DFT results

Task: estimate the DSH result for PbMg3SeTe3 [P3m1] (on the lattice of HgMg3SeTe3).
Answer: calculated band gap Eg 2.29 eV

Task: estimate the r²SCAN result for amorphous Cu69Hf31 (at.%) (remark: a learned potential made the glass).
Answer: mass density ρm 11.161 g cm⁻³, mean coordination number 11.967, mean bond distance 2.733 Å and formation energy -0.064 eV per atom

Q: What does PET-OMAD-S (machine-learned potential) give for Y2RhGe [Amm2] (on the lattice of Y2AuGe)?
A: The lowest zone-center optical phonon frequency (negative if imaginary) is 96.35 cm⁻¹.

Task: estimate the PBEsol result for MgHf2C [P63/mmc].
Answer: ΔHf -0.50 eV per atom

Q: What does r²SCAN give for trigonal Ir2CaBa3O9 [#164]?
A: The average on-site force constant of Ba is 85 N/m, the average on-site force constant of Ca is 178 N/m, the average on-site force constant of Ir is 633 N/m and the average on-site force constant of O is 172 N/m.

Q: What does PBEsol+DMFT at 600 K with a fixed double counting give for NiGe35Si4 [I-4] (double counting: fixed, bands: pbesol, kelvin: 600)?
A: The magnetic-ion contribution to the states at the poorer edge of the DMFT gap (0 if there is no gap or a wide band sets it) is 0.00 %.

Task: estimate the r2SCAN+DMFT at 600 K with a fixed double counting, paramagnetic result for TiGeSi [C2/c].
Answer: Eg (DMFT, paramagnetic) 0.0 eV, m*/m_band (DMFT) 1.11, Sommerfeld coefficient γ per formula unit from DMFT 2.6 mJ/(mol K²), largest instantaneous local magnetic moment along one axis from DMFT 1.61 μB and largest long-lived local moment along one axis in paramagnetic DMFT 0.10 μB

Task: estimate the HSE06 result for a vanadium interstitial in Si (remark: another spin is within 0.1 eV).
Answer: spin magnetic moment in the 0 charge state 5 μB

Task: estimate the r2SCAN+rVV10 result for monoclinic Sn2Te5 [#12].
Answer: average on-site force constant of Sn 83 N/m and average on-site force constant of Te 70 N/m

Task: estimate the r2SCAN+rVV10 shifted to the HSE06 gap result for triclinic C8H9FN6O [#2].
Answer: index of refraction at 589 nm along a principal axis tilted 25° from b 1.51, refractive index at 589 nm for light polarized at 22° to a 1.94 and n at 589 nm along the indicatrix axis 8° from the crystallographic c axis 2.02

Task: estimate the r²SCAN result for the (110) surface of NpB4 [P4/mbm] (ending in B over 2 B and, on the other side, ending in Np2B2 over B).
Answer: average surface energy 2.60 J/m^2 and mean direction-averaged surface stress (tensile positive) 0.6 N/m

Q: What does r²SCAN give for a (010)-oriented orthorhombic Sn3Ni4Sb surface [#25] (outermost layer half a plane of SnSb, subsurface 2 Ni)?
A: The work function φ is 4.52 eV.

Task: estimate the r2SCAN+rVV10 result for cubic Ag2O(110) covered by tetragonal YSi2(001) (remark: this method failed a lab check: work of separation).
Answer: ideal work of separation (W_sep) 3.51 J/m^2

Task: estimate the AM05 result for cubic Cs3SO4H [#215].
Answer: atomic volume 24.1 Å^3/atom

Task: estimate the r²SCAN result for tetragonal Pt4Pd3Mo [#139].
Answer: single-crystal elastic constant C11 325 GPa, single-crystal elastic constant C12 200 GPa, single-crystal elastic constant C13 197 GPa, single-crystal elastic constant C33 311 GPa, single-crystal elastic constant C44 99.9 GPa and single-crystal elastic constant C66 127 GPa

Task: estimate the r²SCAN result for tetragonal In3Pt12Nb [#123].
Answer: worst-axis ρ0λ 26.1 ×10⁻¹⁶ Ω m²

Q: What does r²SCAN give for tetragonal AgCaSrBa2 [#123]?
A: The ε″ (interband, 0.5 eV) is 51, the ε″ (interband, 0.75 eV) is 33, the ε″ (interband, 1 eV) is 31, the ε″ (interband, 1.25 eV) is 18, the ε″ (interband, 1.5 eV) is 13 and the ε″ (interband, 2 eV) is 5.0.

Task: estimate the r²SCAN result for monoclinic RuCu2O5 [#10].
Answer: mass per unit volume 6.34 g cm⁻³, E_compound − E_competing phases 34 meV/atom, cohesive energy of the solid 4.36 eV per atom and total DOS at the Fermi energy 0.19 per eV per atom

Task: estimate the PET-OMat-S (machine-learned potential) result for trigonal InAu2PdCo [#156] (ε_[0001] = +1%, uniaxial).
Answer: atomic volume 18.7 Å^3/atom

Task: estimate the r2SCAN+rVV10 result for 1L SnS2/1T-TaSe2.
Answer: unrelaxed work of separation W_sep 0.237 J/m^2, equilibrium interlayer distance deq 3.40 Å and WF of the contact 4.82 eV

Q: What does HSE06 give for antisite Al on the Ca sublattice in monoclinic Al2CaO4 [#11]?
A: The (+1/0) CTL above the VBM is 4.87 eV, the (+1/0) CTL below the CBM is 2.02 eV, the (0/-1) CTL above the VBM is 5.18 eV, the (0/-1) CTL below the CBM is 1.70 eV, the (-1/-2) CTL above the VBM is 6.61 eV and the (-1/-2) CTL below the CBM is 0.27 eV.

Task: estimate the r²SCAN result for Ag6TeSe2 [C2/c].
Answer: ΔHf -0.08 eV per atom

Task: estimate the r2SCAN+rVV10 result for rhombohedral Mg3LaAs3 [#148].
Answer: conduction-band effective mass 0.58 m_e

Task: estimate the r²SCAN result for orthorhombic IrIn2BiO8 [#65] (at a temperature of 600 K).
Answer: median phonon mean free path for heat conduction 24 nm, median group speed of heat-conducting phonon modes 2.9 km s⁻¹ and median relaxation time τ of the heat carriers 7.7 ps